At the r2SCAN+rVV10 level, GaAgSiSe₄ [#82] shows a phonon cut-off frequency ν_max of 434 cm⁻¹, a highest Γ-point LO phonon wavenumber of 434 cm⁻¹, a DOS-weighted average phonon frequency ωav of 175 cm⁻¹, a Debye temp. (from avg. phonon frequency) of 335 K, a max. phononic bandgap width of 140 cm⁻¹ and an E_ZPE of 32.5 meV atom⁻¹. At the DFT (r2SCAN) level, ZrNi₂Ge [#194] shows a shear modulus of 85 GPa and a Young's modulus of 221 GPa.